First-principles data

compound & space group & system & functional & remark & result & lab value \\
\hline
DyNiB$_{4}$ & I4/mmm & - & DFT-r2SCAN & - & incompressibility 199 GPa & - \\
TaRu$_{2}$Ag & I$\bar{4}$m2 & - & DFT-HSE06 & - & theoretical bandgap 0.0 eV & - \\
aragonite CaCO$_{3}$ & - & - & DFT-r2SCAN & - & n-type DOS effective mass 1.1 m_e; N$_{C}$ (300 K) 2.7e+19 cm⁻³; splitting between the lowest and second-lowest conduction bands 0.55 eV; hole effective mass 1.7 m_e; effective hole mass for density of states calculations 4.5 m_e; effective density of states at the valence band edge at 300 K 2.4e+20 cm⁻³ & - \\
RhAgCu$_{5}$Al & Pmm2 & - & PBEsol+DMFT & - & highest long-lived on-site d-electron moment in the paramagnetic (PM) phase 0.095 Bohr magnetons; largest instantaneous d-shell magnetic moment 1.117 Bohr magnetons; quasiparticle mass renormalization 1.086 & - \\
CdSnS & P3m1 & +1.2% biaxial strain in the (0001) plane & LAK & - & electronic density of states near the Fermi level (within about 0.2 eV) 0.308 states/eV per atom; average band velocity magnitude at E$_{F}$ 6.795 10⁵ m/s & - \\
orthorhombic Ni$_{2}$Ge(100) contact to hexagonal CdSe(11$\bar{2}$0) & - & - & r²SCAN+rVV10 with HSE06 band edges & this method failed a lab check: a barrier's change between two metals on one substrate & φ$_{Bn}$ 0.24 eV; φ$_{Bp}$ 1.22 eV & - \\
LiTiSi2O6 & C2/c & (001) surface, 7.4 Å film & DFT-r2SCAN & - & max. atomic spin moment m$_{s}$ 0.501 Bohr magnetons & - \\
LaNbS$_{4}$ & I4$_{1}$/a & - & DFT-r2SCAN & - & lowest ω$_{opt}$(Γ) (< 0 if imaginary) 60.46 cm⁻¹; average electronic part of the relative permittivity 7.608; orientationally averaged refractive index in the long-wavelength limit 2.758 & - \\
hexagonal PtSb(10$\bar{1}$1)/orthorhombic Ba$_{2}$PdF$_{6}$(100) interface & - & - & r²SCAN+rVV10 & - & closest atomic contact across the interface 2.21 angstrom; interfacial dipole energy 0.26 eV & - \\
BiCo2BP2O10 & P21/m & - & r²SCAN+U & - & magnitude of e²qQ/h at the Co site 80.9 MHz; maximum cobalt nuclear quadrupole resonance (NQR) frequency 15.8 MHz; zz component of the B electric-field-gradient tensor in its principal axis system -0.56 ×10²¹ V/m²; η$_{Q}$(B) 0.86; magnitude of e²qQ/h at the B site 0.547 MHz; maximum boron nuclear quadrupole resonance (NQR) frequency 0.305 MHz & - \\
Na2AlRhO4 & C2/m & - & DFT-r2SCAN & - & total magnetic moment per atom 0.0 μ_B/atom & - \\
C$_{2}$H$_{16}$N$_{4}$O$_{18}$P$_{2}$U$_{2}$ (01$\bar{1}$) & P$\bar{1}$ & terminated by O over OHN, from the bulk band edges & r²SCAN+rVV10 & - & surface ionization energy 7.9 eV & - \\
Ba$_{3}$In$_{2}$MoO$_{9}$ & Immm & - & DFT-r2SCAN & - & incompressibility 140 GPa & - \\
rock-salt BaSe & Fm-3m & interstitial Ba, in the growth that favours it most & r²SCAN+rVV10 with HSE06 band edges & further charges may be stable & midgap formation energy 1.30 eV & - \\
Ag on 4H-SiC(000-1) & - & - & r²SCAN with HSE06 band edges & this method failed its lab check & φ$_{Bn}$ 1.16 eV; φ$_{Bp}$ 1.97 eV & Ag on SiC (6H): Schottky barrier for electrons = 1.45 eV (single crystal, n-type, terraced surface), Schottky barrier for holes = 1.15 eV (p-type, photoresponse) \\
CaTlPb$_{2}$ & P4$_{2}$/mmc & - & Meep, on r²SCAN & - & WGP extinction ratio at 365 nm 17.3 dB; wire-grid polarizer transmittance at 365 nm 65 % & - \\